Calculated properties

formula & space group & theory & volumetric mass density [g/cm³] & decomposition energy (negative if stable) [meV/atom] & cohesive energy Ec [eV atom⁻¹] & DOS(EF) [per eV per atom] \\
\hline
CaZrNb2N4 & Pnnm & r²SCAN & 6.72 & -12 & 6.54 & 0.014 \\
TaBS & R3m & r2SCAN+rVV10 & 8.91 & -52 & 6.96 & 0.05 \\